DFT results

Calculations on KInSbH [R3m] with r2SCAN+rVV10 yield a volume of 28.6 Å³/atom.